compound & space group & system & method & remark & surface energy [J/m^2] \\
\hline
(10$\bar{1}$0) AcCaSi surface & P6$_{3}$/mmc, no. 194 & - & r2SCAN & perhaps lowered by a distortion & 0.7 \\
(001) Sn$_{2}$Ir$_{2}$Cs surface & I4/mmm, no. 139 & different surface termination & r2SCAN & - & 0.6 \\
(0001) Au$_{3}$Y$_{2}$BaGe$_{3}$ surface & P$\bar{3}$m1, no. 164 & different surface termination & PBE & perhaps lowered by a distortion & 0.7 \\
(10$\bar{1}$0) cesium calcium bromide surface & P6$_{3}$/mmc, no. 194 & d$_{slab}$ = 6.7 Å & r2SCAN & - & 0.1 \\